DFT results

Within PET-OMat-S (machine-learned potential), Sc2O3 (space group P-4m2) is found to have a volume of the unit cell (5 atoms) of 65.33 Å³. Hf2Mo2C3 (space group C2/m) was studied in PET-OMat-S (machine-learned potential), where its volume of the unit cell equals 180.1 Å³, its number of atoms in the cell equals 14 and its volume per atom equals 12.86 Å³. hcp Co (space group P63/mmc) was studied in WC, where its volume of the unit cell (2 atoms) equals 20.88 Å³. Within SevenNet-0+D3(BJ) (machine-learned potential), Ba2LaNbO6 (space group C2/m) is found to have a volume of the unit cell (20 atoms) of 327.2 Å³. Hf2Ni2Sn (space group Cmmm) was studied in r²SCAN, where its volume of the unit cell (Z = 2) equals 171.8 Å³. In2SnSTe2 (space group P3m1) was studied in optPBE-vdW, where its volume of the unit cell equals 181.7 Å³ and its number of atoms in the cell equals 6. orthorhombic RuB2 was studied in GGA-PBE, where its volume of the unit cell equals 54.18 Å³, its number of atoms in the cell equals 6 and its volume per atom equals 9.030 Å³. Within TPSS, rutile GeO2 (space group P42/mnm) is found to have a volume of the unit cell (Z = 2) of 58.50 Å³. Within PBE+D3(BJ), Pb2ZrGeO6 (space group Pmm2) is found to have a volume of the unit cell of 137.6 Å³ and a number of atoms in the cell of 10. VIr5 (space group Cmmm) was studied in GGA-PBEsol, where its volume of the unit cell equals 165.4 Å³, its number of atoms in the cell equals 12 and its volume per atom equals 13.79 Å³. Within r²SCAN, RbMoO3F (space group P1) is found to have a volume of the unit cell of 99.84 Å³ and a number of formula units Z of 1. Sc3BiAs4O16 (space group P2) was studied in HISS, where its volume of the unit cell (24 atoms) equals 267.3 Å³. Within GGA-PBEsol, Mo6RhPb (space group Pm-3) is found to have a volume of the unit cell (Z = 1) of 126.7 Å³ and a volume per atom of 15.84 Å³. Within r²SCAN, CuIn2 (space group C2/c) is found to have a volume of the unit cell of 234.5 Å³ and a number of atoms in the cell of 12. Within GGA-PBEsol, Ba2FeCu3Ga10 (space group Cm) is found to have a volume of the unit cell (Z = 2) of 580.5 Å³ and a volume per atom of 18.14 Å³. Sr4In2Cu6Sn3Ge5 (space group Fmm2) was studied in r²SCAN, where its volume of the unit cell equals 1688 Å³ and its number of atoms in the cell equals 80. In2GaAlAs4 (space group I-4) was studied in LDA, where its volume of the unit cell equals 396.0 Å³ and its number of atoms in the cell equals 16. TbYCr2O8 (space group F222) was studied in r²SCAN+U, where its volume of the unit cell (48 atoms) equals 635.0 Å³. ZnSnAs2 (space group P3m1) was studied in PET-OMat-S (machine-learned potential), where its volume of the unit cell (Z = 1) equals 105.7 Å³. Within HSE06, Li2SrMgF6 (space group R-3) is found to have a volume of the unit cell (hexagonal axes) of 384.9 Å³ and a number of atoms in the cell of 30. TaN (space group I41md) was studied in r²SCAN, where its volume of the unit cell (8 atoms) equals 86.19 Å³. Na4Cu4Se3S (space group P4mm) was studied in r²SCAN, where its volume of the unit cell equals 218.5 Å³ and its number of formula units Z equals 1. cubic TiAl3 was studied in HSEsol, where its volume of the unit cell equals 60.88 Å³ and its number of atoms in the cell equals 4. ZnHg3Te4 (space group P-43m) was studied in BEEF-vdW, where its volume of the unit cell equals 289.2 Å³ and its number of formula units Z equals 1. Within GGA-PBE, SnGeSi2O8 (space group Imm2) is found to have a volume of the unit cell of 233.0 Å³ and a number of formula units Z of 2. Within LDA, monoclinic HfO2 (space group P21/c) is found to have a volume of the unit cell (12 atoms) of 133.4 Å³. MgGaAlSe3Te (space group P1) was studied in LDA, where its volume of the unit cell equals 182.8 Å³, its number of formula units Z equals 1 and its volume per atom equals 26.12 Å³. InGa2As3 (space group P63mc) was studied in GGA-PBEsol, where its volume of the unit cell (Z = 2) equals 293.6 Å³ and its volume per atom equals 24.47 Å³. CdSn5Se6 (space group Cmm2) was studied in PET-MAD-S 1.6 (machine-learned potential), where its volume of the unit cell (24 atoms) equals 672.5 Å³. Within GGA-PBE, Si4Sn3Ge (space group P-43m) is found to have a volume of the unit cell of 210.9 Å³ and a number of formula units Z of 1. Cd4Hg2S3Te3 (space group Cm) was studied in GGA-PBEsol, where its volume of the unit cell (Z = 2) equals 705.9 Å³. PbMg3Se2Te2 (space group Cm) was studied in GGA-PBEsol, where its volume of the unit cell (16 atoms) equals 492.9 Å³ and its volume per atom equals 30.80 Å³.